According to DFT (r2SCAN), tetragonal Mg₂Pt₂Zn in I4/mmm, no. 139 has a unit cell volume (10 atoms) of 158.5 Å³.
According to r2SCAN+rVV10, monoclinic Co₃NiSe₇S in Cm, no. 8 has a unit cell volume (24 atoms) of 420.3 Å³.
According to rev-vdW-DF2, NbO2(OCN) in Pc has a unit cell volume of 180.1 Å³ and a number of formula units Z of 2.
At the PET-OMAD-S (machine-learned potential) level, monoclinic ZnInGa in C2/m, no. 12 shows a unit cell volume of 232.8 Å³ and a number of formula units Z of 4.
According to DFT (r2SCAN), monoclinic Al₄Sb₃N in Cm, no. 8 has a unit cell volume (16 atoms) of 374.8 Å³.
At the r2SCAN+U level, rhombohedral titanium monoxide (TiO) in R3̄, no. 148 shows a unit cell volume (hexagonal axes, 36 atoms) of 401.0 Å³.
At the DFT (r2SCAN) level, Ti8Mo3N12 in C2/m shows a unit cell volume (92 atoms) of 905.3 Å³ and a volume per atom of 9.840 Å³.
At the DFT (r2SCAN) level, Ba2LaNiO5 in Ima2 shows a unit cell volume of 579.6 Å³ and a number of formula units Z of 4.